Computed values

| Compound | Symmetry | Case | Theory | Remark | Result |
|---|---|---|---|---|---|
| Eu6RuO12 | R-3 | - | r2SCAN | - | ΔH_f -2.74 eV atom⁻¹ |
| CaAg2CrF8 | P2/m | - | r2SCAN+U | - | onset of opposite-spin states below the top of the valence band 0.51 eV; absolute difference between majority- and minority-spin CBM energies 3.39 eV |
| K4CdPu3O12 | Im-3m | - | r2SCAN | - | μ_0M 0.23 T |
| Ba3CeU2O9 | P3m1 | - | r2SCAN+U | - | energy above hull (E_hull) 60 meV/atom; mass density 7.22 g/cm^3 |
| CaZn2GaSi | I-4m2 | - | r2SCAN | - | wavelength of the reflectance dip 480 nm; reflectance at the dip 55 % |
| Tl2InUI6 | R3 | - | r2SCAN+U shifted to the HSE06 gap | - | refractive index extrapolated to infinite wavelength 2.12; electronic contribution to the dielectric constant 4.48; refractive index at 589 nm 2.25; long-wavelength Δn 0.028; birefringence value (Δn) at λ = 589 nm 0.031; Abbe number V_d 9.5 |
| 3R-tungsten disulphide | - | phosphorus substitutional on sulfur, site 3a at 0 0 0.42 | r2SCAN+rVV10 with HSE06 band edges | - | acceptor ionization energy (0/-1) 0.09 eV; transition level ε(0/-1) measured down from the CBM 1.51 eV |
| Sc4Au3Zn | R-3m | - | r2SCAN | - | maximum ρλ over the transport axes 14.8 ×10⁻¹⁶ Ω m² |
| BaGa2Ge2O8 | P21/c | dysprosium substitutional on barium, in the growth that favours it most | r2SCAN with HSE06 band edges | further charges may be stable | formation energy (E_F = E_g/2) 0.90 eV |
| Ca2PO3N | Pnma | - | r2SCAN | - | shortest P–O bond length 1.56 Å; shortest P–N bond length 1.57 Å; shortest Ca–O bond length 2.23 Å |
| LiCrP2S6 | C2/c | - | r2SCAN+rVV10 | - | elastic constant C46 -2.6 GPa |
| Ho2O2Se | P-3m1 | holes | r2SCAN + spin-orbit coupling | - | max. power factor/τ (T = 300 K) 5.7 ×10¹⁰ W/(m K² s); max. power factor/τ (T = 600 K) 14 ×10¹⁰ W/(m K² s); max. power factor/τ (T = 900 K) 28 ×10¹⁰ W/(m K² s) |
| C18H13AuFP | P-1 | - | r2SCAN+rVV10 | - | energy above hull (E_hull) 217 meV/atom; atomization energy per atom 5.23 eV atom⁻¹; mass density 2.21 g/cm^3; heat of formation with spin-orbit effects included -0.011 eV atom⁻¹ |
| Ba2AlGe2 | C2/m | - | r2SCAN | - | shortest Al–Ge bond length 2.44 Å; shortest Ba–Ge bond length 3.44 Å |
| ZnAlAsS | R3m | gap: HSE06, wavelength: 589, thickness: 500 | r2SCAN+rVV10 | - | calculated Kane parameter E_p for the transition across the lowest direct bandgap 1.35 eV |
| SrSnSe2 | Cm | - | r2SCAN+rVV10 | - | calculated minimum direct band gap 0.55 eV; calculated fundamental gap including spin–orbit effects 0.52 eV |